* zinc-blende InP (space group F-43m): GW (G₀W₀@PBE) calculated min. direct gap 1.305 eV; vs expt.: band gap 1.3 eV (sphalerite)